Simulation summary

Q: What does r2SCAN+rVV10 give for C14H12CuN4O4 [P21/c]?
A: The net magnetic moment μ is 0.03 Bohr magnetons per atom.

Task: estimate the r2SCAN+rVV10 result for cubic NbCu3Po4 [P-43m].
Answer: net magnetic moment μ 0.00 Bohr magnetons per atom

Task: estimate the DFT-r2SCAN result for hexagonal Ti6SiBi2 [P-62m].
Answer: net magnetic moment μ 0.00 Bohr magnetons per atom

Task: estimate the r2SCAN+U result for monoclinic K2NiRh2O6 [C2/m].
Answer: net magnetic moment μ 0.00 Bohr magnetons per atom

Q: What does DFT-r2SCAN give for hexagonal VCuSi [P63/mmc]?
A: The net magnetic moment μ is 0.00 Bohr magnetons per atom.

Q: What does DFT-HSE06 give for hexagonal NiCo6Ge [P-6m2] (-0.75% biaxial strain in the (0001) plane) (remark: doubtful: the run may have ended in a false, metastable or unconverged electronic or spin state)?
A: The net magnetic moment μ is 1.45 Bohr magnetons per atom.

Q: What does LDA+U give for cubic Nd3SrN [Pm-3m]?
A: The net magnetic moment μ is 2.08 Bohr magnetons per atom.

Q: What does LDA (VWN) give for tetragonal ErIrSi3 [I4mm]?
A: The net magnetic moment μ is 0.48 Bohr magnetons per atom.

Task: estimate the r2SCAN+U result for triclinic CsK2Fe3(P2O7)2Cl [P-1].
Answer: net magnetic moment μ 0.00 Bohr magnetons per atom

Task: estimate the DFT-r2SCAN result for monoclinic Cs2Cd2F7 [C2/m].
Answer: net magnetic moment μ 0.09 Bohr magnetons per atom

Task: estimate the DFT-r2SCAN result for tetragonal CaFe2Si2 [I4/mmm].
Answer: net magnetic moment μ 0.00 Bohr magnetons per atom

Q: What does DFT-PBEsol give for the (111) face of cubic Hf2Co6B [Fm-3m] (17.2 Å film)?
A: The net magnetic moment μ is 0.30 Bohr magnetons per atom.